Computed values

## Y2TiTaSi2 [P-4m2]
r2SCAN results
volume of the conventional unit cell (6 atoms): 123.7 Å³
volume per atom: 20.61 Å³

## Li2Zn3Al [R-3m, #166]
PBEsol results
volume of the conventional unit cell (hexagonal axes): 280.7 Å³
number of formula units Z: 3

## HfMoCN [R3m]
PET-OMat-S (machine-learned potential) results
volume of the conventional unit cell (hexagonal axes, 24 atoms): 272.9 Å³

## AuIn [I4_1/amd, #141]
r2SCAN+D3(BJ)-ATM results
volume of the conventional unit cell: 160.4 Å³
number of formula units Z: 4
volume per atom: 20.05 Å³